First-principles data

Formula & Space group & Method & Result \\
\hline
NbNi2Al3 & P4/mmm & r²SCAN & second-order elastic constant C11 267 GPa; second-order elastic constant C12 109 GPa; second-order elastic constant C13 136 GPa; second-order elastic constant C33 221 GPa; second-order elastic constant C44 129 GPa; second-order elastic constant C66 86.5 GPa \\
SrMg4Cu & Pmma & r²SCAN & second-order elastic constant C11 55.5 GPa; second-order elastic constant C12 30.2 GPa; second-order elastic constant C13 22.0 GPa; second-order elastic constant C22 56.1 GPa; second-order elastic constant C23 26.0 GPa; second-order elastic constant C33 53.3 GPa \\
Zr4NbC5 & I4/mmm & r²SCAN & second-order elastic constant C11 483 GPa; second-order elastic constant C12 135 GPa; second-order elastic constant C13 112 GPa; second-order elastic constant C33 518 GPa; second-order elastic constant C44 177 GPa; second-order elastic constant C66 197 GPa \\
C9H15BN8 & P-1, No. 2 & r2SCAN+rVV10 & second-order elastic constant C44 6.4 GPa; second-order elastic constant C55 2.2 GPa; second-order elastic constant C66 7.6 GPa; second-order elastic constant C14 0.3 GPa; second-order elastic constant C15 -0.4 GPa; second-order elastic constant C16 4.4 GPa \\
CeO5Se & C2/c, No. 15 & r²SCAN & second-order elastic constant C11 128 GPa; second-order elastic constant C12 11.7 GPa; second-order elastic constant C13 59.7 GPa; second-order elastic constant C22 10.7 GPa; second-order elastic constant C23 8.5 GPa; second-order elastic constant C33 120 GPa \\
SrCr2P4O14 & P-1, No. 2 & r2SCAN+U & second-order elastic constant C44 71.9 GPa; second-order elastic constant C55 68.2 GPa; second-order elastic constant C66 39.6 GPa; second-order elastic constant C14 6.5 GPa; second-order elastic constant C15 15.4 GPa; second-order elastic constant C16 -19.8 GPa \\
Ir3PrB2 & P6/mmm, No. 191 & r²SCAN & second-order elastic constant C11 445 GPa; second-order elastic constant C12 116 GPa; second-order elastic constant C13 236 GPa; second-order elastic constant C33 218 GPa; second-order elastic constant C44 134 GPa \\
C6H16N2O7P2Zn & P-1, No. 2 & r2SCAN+rVV10 & second-order elastic constant C45 -0.9 GPa; second-order elastic constant C46 -1.0 GPa; second-order elastic constant C56 8.4 GPa \\